Calculated properties

| Compound | Symmetry | Method | Result |
|---|---|---|---|
| Cd2HgZnS4 | Pmm2 | PBEsol+D3(BJ) | cell volume V 183.8 Å³; number of atoms in the cell 8 |
| CoAlSi | F-43m | DFT (PBEsol) | cell volume V (Z = 4) 161.7 Å³ |
| AlB2-type WB<sub>2</sub> | - | DFT-LDA | cell volume V (3 atoms) 25.69 Å³ |
| La<sub>2</sub>Ti<sub>2</sub>O<sub>3</sub>Se<sub>2</sub> | No. 139 | r2SCAN meta-GGA | cell volume V 317.3 Å³; number of formula units Z 2 |